Q: What does PBE0 give for C on O's site next to Nb on Hf's site in monoclinic HfO2 (P21/c) (remark: C_O–Nb_Hf(+5) may not be converged)?
A: The charge-state transition level (5+/4+) referenced to the VBM is 2.54 eV.